First-principles data

At the scattering in proportion to the density of states in LDA with spin-orbit coupling level, Sb4Te2Se (space group R-3m, No. 166) (temperature: 300) shows a thermoelectric power of the undoped compound at 300 K, with relaxation time inversely proportional to the density of states of 51 μV K⁻¹.